BiAsSe (C2/m), at 1.5 GPa by LDA => lowest zone-centre optic mode frequency (negative when imaginary) -48.07 cm-1